{"formula": "Bi4 P2 S3", "sg": "P3̄m1", "xc": "rVV10", "formation energy [eV/atom]": -0.22}